DFT results

1. non-crystalline 52.2Al₂O₃-24.8Y₂O₃-23HfO₂ (mol%): r2SCAN with HSE06's shift (remark: a learned potential made the glass) theoretical Tauc-plot optical bandgap 5.895 eV, refractive index at a wavelength of 633 nm 1.824
2. non-crystalline Si₀.₇₁Zr₀.₁₇Ba₀.₁₂O₀.₇₅₂N₀.₇₅₂: r2SCAN with HSE06's shift (remark: a learned potential made the glass) theoretical Tauc-plot optical bandgap 3.83 eV, refractive index at a wavelength of 633 nm 1.933
3. non-crystalline 69TiO₂-14.9Nb₂O₅-16.1HfO₂ (mol%): r2SCAN with HSE06's shift (remark: a learned potential made the glass) theoretical Tauc-plot optical bandgap 4.044 eV, refractive index at a wavelength of 633 nm 2.329
4. non-crystalline 40.8Al₂O₃-59.2MgO (mol%): r2SCAN with HSE06's shift (remark: a learned potential made the glass) theoretical Tauc-plot optical bandgap 4.926 eV, refractive index at a wavelength of 633 nm 1.675